First-principles data

monoclinic TiMo₂C₂ (C2/c, monoclinic) was studied in r²SCAN, where its degree of current spin polarization (negative when minority-spin dominated) equals 0.00 %, its ωp,min over all directions equals 3.34 eV, its maximum plasma frequency over all directions equals 4.23 eV, its ρλ figure of merit equals 14.2 10⁻¹⁶ Ω m², its minimum ρλ over the transport axes equals 12.1 10⁻¹⁶ Ω m² and its worst-axis ρλ product equals 16.2 10⁻¹⁶ Ω m².
Within r²SCAN+rVV10, monoclinic Po₃Se₄ (C2/c, monoclinic) is found to have a degree of current spin polarization (negative when minority-spin dominated) of 0.00 %, an rms Fermi velocity of 6.19 10⁵ m/s, an ωp,min over all directions of 2.65 eV, a ρλ figure of merit of 22.9 10⁻¹⁶ Ω m², a minimum ρλ over the transport axes of 15.9 10⁻¹⁶ Ω m² and a worst-axis ρλ product of 40.1 10⁻¹⁶ Ω m².
Within r²SCAN, TiMoRe2 (Fm-3m) is found to have a degree of current spin polarization (negative when minority-spin dominated) of 0.00 %, an ωp,min over all directions of 3.95 eV, a maximum plasma frequency over all directions of 3.95 eV, a ρλ figure of merit of 19.3 10⁻¹⁶ Ω m², a minimum ρλ over the transport axes of 19.3 10⁻¹⁶ Ω m² and a worst-axis ρλ product of 19.3 10⁻¹⁶ Ω m².